Formula  Symmetry  Case  Functional  Result
B1 ZnO  -  -0.75% uniaxial strain along [001]  DFT-PBEsol  strain energy per atom 0.332 meV per atom; uniaxial normal stress (compression negative) -1.129 GPa
Mg2CoSn  P63/mmc  +1% biaxial strain in the (0001) plane  PET-OMat-S (machine-learned potential)  strain energy per atom 2.033 meV per atom; average in-plane normal stress (+ tensile, − compressive) 1.746 GPa